Calculated properties

Ni3Sn4 with 2 of 12 Sn atoms replaced by Bi by r2SCAN meta-GGA (remark: it fails the test of stability) => volume change on forming from the elements -13.7 %, heat of formation -0.183 eV/atom, energy above competing phases 0.054 eV/atom